Computed values

tetragonal Sc2Rh5P2(0 0 1) slab (P4/mmm), terminated by Sc over P
functional: r2SCAN
electron work function: 2.77 eV

orthorhombic Mg5Pt6In(0 0 1) slab (Immm), 18.8 Å film
functional: r2SCAN+rVV10
electron work function: 4.32 eV

cubic CaPd3O4(1 0 0) slab (Pm-3n), terminated by half a plane of CaPd2 over PdO4
functional: r2SCAN
electron work function: 3.68 eV

tetragonal Ca5Si3(0 0 1) slab (I4/mcm), terminated by half a plane of Si over 2 Ca
functional: r2SCAN
electron work function: 3.90 eV

hexagonal Zr5Si3N(0001) slab (P63/mcm), terminated by Zr3Si3 over Zr2N
functional: r2SCAN
electron work function: 4.12 eV

trigonal VFe3Si2(11-20) slab (P-3m1)
functional: r2SCAN
electron work function: 4.60 eV

LiAl3 (I4/mmm), (213) surface
functional: r2SCAN
electron work function: 3.77 eV

Zr4N5H (I4), (110) surface
functional: r2SCAN
electron work function: 2.49 eV